DFT results

When monoclinic As2Ba6PS in P2_1/c, No. 14 is calculated with r2SCAN+rVV10, the density of electronic states at ε_F is 0.33 per eV per atom. We ran r2SCAN on Sc6BSe5 in C2/m and found that its density of electronic states at ε_F is 0.49 per eV per atom. When monoclinic Pt2SeTe3Y6 in C2/m, No. 12 is calculated with r2SCAN+rVV10, the density of electronic states at ε_F is 0.50 per eV per atom. When Sr2AlSn3 in Cm is calculated with r2SCAN, the density of electronic states at ε_F is 0.43 per eV per atom. When tetragonal Ag2GdSi2 in I4/mmm, No. 139 is calculated with r2SCAN, the density of electronic states at ε_F is 0.20 per eV per atom. When tetragonal GaTi9Zn2 in P4/mmm, No. 123 is calculated with r2SCAN, the density of electronic states at ε_F is 0.86 per eV per atom. When cubic AlAuPdTi in F-43m, No. 216 is calculated with r2SCAN, the density of electronic states at ε_F is 0.56 per eV per atom. We ran r2SCAN on tetragonal Pt5TiZn2 in I4/mmm, No. 139 and found that its density of electronic states at ε_F is 0.50 per eV per atom. When Sr2MgRh4Ge3 in P-4m2 is calculated with r2SCAN, the density of electronic states at ε_F is 0.39 per eV per atom. When tetragonal Ni12Sb3Si in P4/mmm, No. 123 is calculated with r2SCAN, the density of electronic states at ε_F is 0.77 per eV per atom. When Ti5NbRh6 in Immm is calculated with r2SCAN, the density of electronic states at ε_F is 0.51 per eV per atom. When monoclinic Au6Cu2Ge in C2/m, No. 12 is calculated with r2SCAN, the density of electronic states at ε_F is 0.29 per eV per atom. We ran r2SCAN on orthorhombic AlRh5Sc6 in Immm, No. 71 and found that its density of electronic states at ε_F is 0.40 per eV per atom. We ran r2SCAN on tetragonal CuHf3Ru2 in P4/mmm, No. 123 and found that its density of electronic states at ε_F is 0.48 per eV per atom. We ran r2SCAN on tetragonal Ir2Ta5Ti in P-4m2, No. 115 and found that its density of electronic states at ε_F is 0.51 per eV per atom. We ran r2SCAN on BaPt2Cu3 in P6/mmm and found that its density of electronic states at ε_F is 0.26 per eV per atom. When tetragonal Ga2MgPd4Sc in P4/mmm, No. 123 is calculated with r2SCAN, the density of electronic states at ε_F is 0.47 per eV per atom. We ran r2SCAN on monoclinic Mo2Ta5 in C2/m, No. 12 and found that its density of electronic states at ε_F is 0.80 per eV per atom. We ran r2SCAN on orthorhombic Ca4N4Se in Pnma, No. 62 and found that its density of electronic states at ε_F is 0.37 per eV per atom. We ran r2SCAN on Nb2CoRh in P4/mmm and found that its density of electronic states at ε_F is 0.81 per eV per atom. When cubic Al3NNb3 in Fd-3m, No. 227 is calculated with r2SCAN, the density of electronic states at ε_F is 0.45 per eV per atom. We ran r2SCAN on hexagonal Ag2Al3Ba in P6/mmm, No. 191 and found that its density of electronic states at ε_F is 0.32 per eV per atom. We ran r2SCAN on orthorhombic AgLa2Mg3 in Pmm2, No. 25 and found that its density of electronic states at ε_F is 0.72 per eV per atom. When tetragonal Ag3FePd12 in P4/mmm, No. 123 is calculated with r2SCAN, the density of electronic states at ε_F is 0.93 per eV per atom. When tetragonal Sc2YZr2 in P4/mbm, No. 127 is calculated with r2SCAN, the density of electronic states at ε_F is 0.88 per eV per atom. We ran r2SCAN+rVV10 on monoclinic BiGeTe2Y4 in P2/m, No. 10 and found that its density of electronic states at ε_F is 0.26 per eV per atom. We ran r2SCAN on Ag2Au3Ga2 in C2/m and found that its density of electronic states at ε_F is 0.26 per eV per atom. When cubic AuHf6Sn in Pm-3, No. 200 is calculated with r2SCAN, the density of electronic states at ε_F is 0.51 per eV per atom. When monoclinic Ir3SiY3 in C2/m, No. 12 is calculated with r2SCAN, the density of electronic states at ε_F is 0.44 per eV per atom. We ran r2SCAN on Ni2B in Pnma and found that its density of electronic states at ε_F is 0.56 per eV per atom. When Mn2Pd3Au3 in Immm is calculated with r2SCAN, the density of electronic states at ε_F is 0.25 per eV per atom. We ran r2SCAN on tetragonal B2Hf2Ru5V in P4/mbm, No. 127 and found that its density of electronic states at ε_F is 0.32 per eV per atom.